DFT results

Task: estimate the r2SCAN, from the optical spectrum result for Pd$_{5}$InGe (space group P4/mmm) (wavelength: 1550, thickness: 10).
Answer: conduction-electron plasma energy 5.30 eV

Q: What does DFT-r2SCAN give for Li$_{2}$ZnO$_{2}$ (space group P$\bar{3}$m1) (spin-paired calculation)?
A: The density is 4.30 g/cm3 and the crystal binding energy relative to isolated atoms is 3.87 eV/atom.

Task: estimate the DFT-HSE06 result for CsLi$_{2}$YF$_{6}$ (space group Fm$\bar{3}$m).
Answer: formation energy -3.08 eV/atom

Q: What does r2SCAN+rVV10 give for TiNbSe$_{4}$ (space group P2/m)?
A: The formation energy is -1.13 eV/atom.

Task: estimate the DFT-r2SCAN result for AgIO3 (space group Pnma).
Answer: magnetic moment per atom 0.00 μB per atom

Q: What does r2SCAN+rVV10, averaged at 300 K give for CsHg$_{2}$AsI$_{2}$ (space group P$\bar{4}$m2)?
A: The avg. m$_{h}$* is 1.03 m0.

Q: What does DFT-PBEsol give for 1T-LiTiS2 (space group P-3m1) (-0.8% biaxial strain in the (11-20) plane)?
A: The out-of-plane strain ε$_{⊥}$ for the (11$\bar{2}$0) orientation is 0.367 %.

Q: What does vdW-DF-cx give for the Ag$_{2}$In$_{3}$ (10$\bar{1}$0) surface (space group P$\bar{3}$m1) (film thickness 8.1 Å)?
A: The vacuum work function is 3.95 eV.

Q: What does DFT-PBE give for double perovskite Sr$_{2}$LuTaO$_{6}$?
A: The magnetic moment per atom is 0.00 μB per atom.

Q: What does DFT-r2SCAN give for LuSb2O4Cl (space group #166)?
A: The calculated bandgap energy is 2.61 eV.

Task: estimate the DFT-r2SCAN result for LiCuAs$_{2}$ (space group P2$_{1}$/c).
Answer: density 5.21 g/cm3, energy relative to competing phases 133 meV per atom, crystal binding energy relative to isolated atoms 3.00 eV/atom and density of states at the Fermi energy 0.08 per eV per atom

Q: What does DFT-r2SCAN give for Li$_{4}$WO$_{5}$ (space group P$\bar{1}$)?
A: The formation energy is -2.39 eV/atom.

Task: estimate the DFT-r2SCAN result for barium metasilicate (space group P2$_{1}$2$_{1}$2$_{1}$).
Answer: calculated smallest direct band-gap energy E$_{g}$,dir 5.48 eV

Q: What does r2SCAN+rVV10 give for TlInCl2 (space group P21/m)?
A: The density is 5.59 g/cm3 and the crystal binding energy relative to isolated atoms is 3.00 eV/atom.

Q: What does DFT-r2SCAN give for SrCaZn2Pb2 (space group P3m1)?
A: The rigidity modulus is 28 GPa and the tensile modulus is 69 GPa.

Q: What does MACE-MPA-0 (machine-learned potential) give for TiNbC2 (space group R-3m)?
A: The formation energy is -0.74 eV/atom.

Q: What does DFT-r2SCAN give for LuCoGa5 (space group P4/mmm)?
A: The formation energy is -0.43 eV/atom.

Task: estimate the r2SCAN+rVV10 result for the RbTa$_{2}$AsS$_{2}$ (0001) surface (space group P6$_{3}$/mmc).
Answer: surface energy σ 0.49 J/m^2

Task: estimate the DFT (LDA) result for a two-dimensional structure of Pb$_{3}$SnO$_{4}$ (space group Pm) (1 monolayer).
Answer: energy of cleavage 0.32 J/m^2

Task: estimate the PBE force theorem result for NiMnO$_{3}$ (space group P2$_{1}$2$_{1}$2$_{1}$) (transition: Néel).
Answer: θ$_{CW}$ (magnetic force theorem) -543 K

Task: estimate the DFT-r2SCAN result for Sr2HfTiO6 (space group Amm2).
Answer: longest O bond length in the first coordination shell 2.068 Å

Task: estimate the DFT-HSE06 result for BeHCl (space group P21/c).
Answer: calculated smallest direct band-gap energy E$_{g}$,dir 6.79 eV

Q: What does DFT-HSE06 give for MnTaO3F (space group Cc)?
A: The V/N is 12.2 Å^3/atom.

Q: What does r2SCAN+rVV10 give for Cs$_{2}$MgBr$_{4}$ (space group I4/mmm)?
A: The magnetic moment per atom is 0.00 μB per atom.

Task: estimate the DFT-PBEsol result for cubic perovskite BaNbO3 (space group Pm-3m) (wavelength: 633, thickness: 10).
Answer: average 400–700 nm optical absorption per particle volume for a small spherical nanoparticle in water 7.7 μm² per μm³, average 700–1350 nm optical absorption per particle volume for a small spherical nanoparticle in water 47.9 μm² per μm³ and mean imaginary relative permittivity ε″ due to interband transitions in the 800–2500 nm range 0.3

Q: What does r2SCAN+D4 give for 1T-silicon ditelluride?
A: The exfoliation energy is 15.7 meV/Å^2, the depth of the highest occupied state below the vacuum level in an isolated layer is 5.04 eV, the net magnetic moment per unit area of a freestanding monolayer is 0 μB per nm², the calculated band gap shift of the free-standing single layer relative to the bulk is 0.00 eV and the work function difference ΔΦ between the two faces of a free-standing layer is 0.00 eV.

Q: What does DFT-PBEsol give for ordered FeSe$_{1.5}$S$_{0.5}$ (space group Pm)?
A: The shear modulus (VRH average) is 108.2 GPa, the modulus of elasticity (Hill average) is 259.9 GPa, the highest phonon frequency at q = 0 for the cell used in the calculation is 386.3 cm-1, the E$_{mix}$ (ref. FeS$_{2}$ and FeSe$_{2}$, both Pnnm) is 21.10 meV per atom, the Poisson's ratio from the Hill-averaged bulk and shear moduli is 0.201 and the longitudinal sound velocity v$_{l}$ (polycrystalline) is 6.462 km s⁻¹.

Task: estimate the DFT-r2SCAN result for Ta$_{2}$FeH$_{2}$ (space group I4/mmm).
Answer: majority-minus-minority spin polarisation of the current 0.0 %, minimum directional plasma frequency 3.19 eV, maximum plasma frequency over all directions 3.74 eV, resistivity–MFP product 15.2 10⁻¹⁶ Ω m², resistivity times electron mean free path along the axis where the product is smallest 14.1 10⁻¹⁶ Ω m² and ρλ along the worst axis 18.2 10⁻¹⁶ Ω m²

Q: What does DFT-r2SCAN give for AuTl$_{2}$ (space group I4/mcm)?
A: The intrinsic (phonon-limited) resistivity along the easy transport direction at 300 K is 41.64 μΩ-cm.

Task: estimate the DFT-r2SCAN result for CaPbS$_{2}$ (space group P4/mmm).
Answer: largest principal effective mass of holes 0.15 m0, splitting between the top two valence bands at the VBM 2.10 eV, smallest vertical gap to the next band up among states near the conduction band edge 0.36 eV, smallest energy separation to the next band among states near the valence band maximum 2.00 eV and r2SCAN mean effective mass m* of the heavier carrier type 0.18 m0

Task: estimate the revPBE result for BaSr3Sc2Nb2O12 (space group P4mm) (remark: doubtful: it includes the strain energy of another functional's geometry).
Answer: E$_{mix}$ (ref. Ba$_{2}$ScNbO$_{6}$ and Sr$_{2}$ScNbO$_{6}$, both P4/mmm) 1.156 meV per atom

Task: estimate the DFT-r2SCAN result for Hf$_{3}$Ni$_{2}$Ru$_{2}$Si$_{4}$ (space group Imm2).
Answer: rigidity modulus 103 GPa and tensile modulus 264 GPa